LDA gives ZnCu (space group Pmma) (at the lattice parameters of AlCu) (remark: doubtful) a mean magnitude of the group velocity on the Fermi surface of 10.38 10⁵ m/s.
r2SCAN gives LiBa₄O₃ (space group R3̄m) a lowest of the three principal plasma energies of 0.83 eV and a flat-surface solar absorptance of 51 %.
r2SCANh gives Li₂In₂SiTe₆ (space group Cc) a theoretical min. direct gap of 1.61 eV, a theoretical band-gap energy (incl. SOC) of 1.47 eV, a mass density of 4.76 g/cm^3 and a formation energy ΔE_cp relative to the most competing phases of 8 meV atom⁻¹.
PBE gives a Pb(V) center in Zr₃VN₄ (space group P4/mmm) (substitution level 1/4) an a-axis length of 4.572 Å, a c of 4.583 Å, an average distance from the dopant site to its 6 nearest neighbors of 2.495 Å and an atomic volume change ΔΩ/Ω_0 of 3.472 %.
r2SCAN gives MgVAsP (space group P6̄m2) (superlattice period 2 + 2) an electronic density of states near the Fermi level (within about 0.4 eV) of 0.301 states/eV per atom, a DOS spin polarization near E_F of -4.63 % and a largest atomic spin magnetic moment of 1.067 μ_B.
r2SCAN+rVV10 gives Si(HPO₃)₂ (space group P3̄) a total magnetic moment per atom of 0.00 μ_B/atom.
r2SCAN+rVV10 predicts that SrSn₂Se₄ (space group Ama2) has a formation energy of -0.98 eV atom⁻¹.
AM05 predicts that ordered Hf₀.₇₅Zr₀.₂₅O₂ (space group P4̄m2) ((100) in-plane biaxial strain of -0.8%) (remark: doubtful) has a hole conductivity effective mass (directional harmonic mean) of 1.138 m₀.
r2SCAN gives Hf2Pd (space group I4/mmm) (+0.5% biaxial strain in the (001) plane) (remark: without LO-TO splitting) a highest phonon wavenumber at q = 0 (without LO–TO splitting) of 174 cm⁻¹.
r2SCAN+rVV10 predicts that Ag₃BiCl₆ (space group R3̄) has a total magnetic moment per atom of 0.00 μ_B/atom.
PBEsol gives 2H-AgInO₂ (space group P6₃/mmc) (remark: doubtful: the gap is so narrow that the bands may be inverted) a conduction-band effective mass of 0.30 m₀.
PBEsol gives monoclinic HfO₂ (space group P2₁/c) a theoretical band-gap energy of 3.96 eV. Measurements on it find a band gap of 5.7 eV (monoclinic).